DFT results

Calculations on ZnMg2SeS2 [Cmc2_1, no. 36] with an optimally tuned hybrid (PBE-based) yield a tuned share of exact exchange at short range of 40.3 % and a spread of the Wannier function that it's tuned on of 2.22 Å².